dicesium chromate (#62) / r2SCAN / Cs 5p orbital occupancy per atom 5.9 / Cs 5p-band center vs. VBM (occupied states) -5.98 eV / Cr 3d orbital occupancy per atom 3.9 / Cr 3d-band center vs. VBM (occupied states) -3.06 eV / O 2p orbital occupancy per atom 4.8 / O 2p-band center vs. VBM (occupied states) -1.51 eV
FeIr₂Pd (#160) / r2SCAN / Fe–Ir nearest-neighbor distance 2.58 Å / shortest Pd–Pd bond length 2.72 Å
double perovskite NaGdMgWO₆ / r2SCAN / elastic constant C11 241 GPa / elastic constant C12 94.0 GPa / elastic constant C13 91.8 GPa / elastic constant C22 231 GPa / elastic constant C23 90.0 GPa / elastic constant C33 229 GPa
MnP-type palladium monosilicide, -2.4% uniaxial strain along [001] / r2SCAN / lowest ω_opt(Γ) (< 0 if imaginary) 84.39 cm-1
C₂H₅AsO₂ (#1), at 4 GPa / LDA / calculated min. direct gap 3.441 eV
indium gallium zinc oxide (#10), Zn antisite on the Ga site adjacent to a missing In atom, an ordered alloy / r2SCAN (remark: Zn_Ga–v_In(-4) can rearrange into a lower defect; Zn_Ga–v_In(-4) may not be converged; Zn_Ga–v_In can rearrange into a lower defect) / pairing energy for (Zn_Ga–v_In)[4-] formed from Zn_Ga[1-] + v_In[3-] (energy released on pairing) -0.95 eV
Y₂MgIrO₆ (#146) / r2SCAN / Y 4d orbital occupancy per atom 1.2 / Y 4d-band center vs. VBM (occupied states) -4.40 eV / Ir 5d orbital occupancy per atom 6.7 / Ir 5d-band center vs. VBM (occupied states) -3.52 eV / O 2p orbital occupancy per atom 5.0 / O 2p-band center vs. VBM (occupied states) -3.93 eV
RhAsS (#29), at 300 K / r2SCAN / lattice contribution to the thermal conductivity parallel to a 28 W m⁻¹ K⁻¹ / phonon thermal conductivity along b 26 W m⁻¹ K⁻¹ / lattice thermal conductivity along [001] 31 W m⁻¹ K⁻¹